NiPtPd8Bi2 (C2/m) by DFT-PBEsol => formation energy from the elements -0.1 eV atom⁻¹